Bi1 O6 Sc1 Zn2 in R3 / r2SCAN / electrons per atom (filled shells, Sc 3d) 1.2 / band centre from the valence band top (filled shells, Sc 3d) -2.77 eV / electrons per atom (filled shells, O 2p) 5.1 / band centre from the valence band top (filled shells, O 2p) -2.24 eV
Ba3Sr2 in R-3m / r2SCAN / electrons per atom (filled shells, Ba 5p) 6.0 / band centre from the Fermi level (filled shells, Ba 5p) -14.67 eV
Cl1 Eu1 F1 in P4/nmm / r2SCAN / electrons per atom (filled shells, Eu 5d) 0.8 / band centre from the valence band top (filled shells, Eu 5d) -6.90 eV / electrons per atom (filled shells, Eu 4f) 7.0 / band centre from the valence band top (filled shells, Eu 4f) -0.10 eV / electrons per atom (filled shells, Cl 3p) 5.4 / band centre from the valence band top (filled shells, Cl 3p) -5.78 eV
Y4IrSe3 in Cmmm / r2SCAN / electrons per atom (filled shells, Y 4d) 2.0 / band centre from the Fermi level (filled shells, Y 4d) -3.15 eV / electrons per atom (filled shells, Ir 5d) 8.1 / band centre from the Fermi level (filled shells, Ir 5d) -2.62 eV / electrons per atom (filled shells, Se 4p) 4.7 / band centre from the Fermi level (filled shells, Se 4p) -4.48 eV
Ba1 Ca2 F8 V1 in P2/m / r²SCAN+U / electrons per atom (filled shells, Ba 5p) 5.9 / band centre from the valence band top (filled shells, Ba 5p) -12.87 eV / electrons per atom (filled shells, V 3d) 3.3 / band centre from the valence band top (filled shells, V 3d) -0.87 eV / electrons per atom (filled shells, F 2p) 5.7 / band centre from the valence band top (filled shells, F 2p) -5.95 eV
Ba4 Ga1 O1 in P2<sub>1</sub>/m / r2SCAN / electrons per atom (filled shells, O 2p) 5.3 / band centre from the Fermi level (filled shells, O 2p) -3.76 eV
Ag2 Hf1 Se4 Tl2 in C2/m / r²SCAN+rVV10 / electrons per atom (filled shells, Tl 6s) 1.9 / band centre from the valence band top (filled shells, Tl 6s) -4.97 eV / electrons per atom (filled shells, Tl 6p) 1.0 / electrons per atom (filled shells, Ag 4d) 9.8 / band centre from the valence band top (filled shells, Ag 4d) -4.21 eV / electrons per atom (filled shells, Hf 5d) 2.6
C2 Ge1 In1 Ti4 in P-6m2 / r2SCAN / electrons per atom (filled shells, Ti 3d) 2.8 / band centre from the Fermi level (filled shells, Ti 3d) -2.50 eV / electrons per atom (filled shells, In 5s) 1.2 / band centre from the Fermi level (filled shells, In 5s) -5.57 eV / electrons per atom (filled shells, In 5p) 2.3 / band centre from the Fermi level (filled shells, In 5p) -2.97 eV
ordered Rb<sub>0.5</sub>Na<sub>0.5</sub>CuF<sub>3</sub> in Pmmm / r²SCAN+U / electrons per atom (filled shells, Rb 4p) 6.0 / band centre from the valence band top (filled shells, Rb 4p) -8.81 eV / electrons per atom (filled shells, Cu 3d) 9.1 / band centre from the valence band top (filled shells, Cu 3d) -3.78 eV / electrons per atom (filled shells, F 2p) 5.8 / band centre from the valence band top (filled shells, F 2p) -3.53 eV
Sr3ZnAl3Ge2 in P-62m / r2SCAN / electrons per atom (filled shells, Ge 4p) 3.5 / band centre from the Fermi level (filled shells, Ge 4p) -2.05 eV
Ga1 Ir2 Y5 in I4/mcm / r2SCAN / electrons per atom (filled shells, Ga 4p) 2.7 / band centre from the Fermi level (filled shells, Ga 4p) -1.54 eV
B1 P2 Rb3 in C2/c / r²SCAN+rVV10 / electrons per atom (filled shells, Rb 4p) 6.0 / band centre from the valence band top (filled shells, Rb 4p) -11.59 eV / electrons per atom (filled shells, B 2p) 2.6 / electrons per atom (filled shells, P 3p) 4.2 / band centre from the valence band top (filled shells, P 3p) -1.46 eV
Co3 La2 Ni1 Si4 in P-4m2 / r2SCAN / electrons per atom (filled shells, La 5d) 2.4 / band centre from the Fermi level (filled shells, La 5d) -2.85 eV / electrons per atom (filled shells, La 4f) 0.2 / band centre from the Fermi level (filled shells, La 4f) -2.05 eV / electrons per atom (filled shells, Co 3d) 7.9 / band centre from the Fermi level (filled shells, Co 3d) -2.12 eV
C<sub>9</sub>H<sub>8</sub>OS in P2<sub>1</sub>2<sub>1</sub>2<sub>1</sub> / r²SCAN+rVV10 / electrons per atom (filled shells, S 3p) 2.8 / band centre from the valence band top (filled shells, S 3p) -4.75 eV
Ag3 O1 in P2<sub>1</sub>/m / r2SCAN / electrons per atom (filled shells, Ag 4d) 9.8 / band centre from the Fermi level (filled shells, Ag 4d) -3.87 eV / electrons per atom (filled shells, O 2p) 5.1 / band centre from the Fermi level (filled shells, O 2p) -3.15 eV
HfRhAuZn in I-4m2 / r2SCAN / electrons per atom (filled shells, Zn 3d) 9.9 / band centre from the Fermi level (filled shells, Zn 3d) -8.05 eV